[SCAN] Zn3CdSSe2Te in Pm (remark: doubtful: it includes the strain energy of another functional's geometry): enthalpy of mixing ΔH_mix from the Amm2 end members Cd4SSe2Te and Zn4SSe2Te = 20.31 meV/atom